First-principles data

Calculations on NbVIr2 (P4/mmm) with r2SCAN yield a volume dependence of the magnetic moment, ∂ln m/∂ln V of 2.31 and a bulk modulus B of 279 GPa.
Calculations on V6PtAs (Pm-3) with r2SCAN yield a volume dependence of the magnetic moment, ∂ln m/∂ln V of 11.9 and a bulk modulus B of 194 GPa.
With r2SCAN, we obtain for Co2B (Fddd) a volume dependence of the magnetic moment, ∂ln m/∂ln V of 0.81 and a bulk modulus B of 279 GPa.
With r2SCAN, we obtain for MgCoRuGe (F4̄3m) a volume dependence of the magnetic moment, ∂ln m/∂ln V of 4.21 and a bulk modulus B of 154 GPa.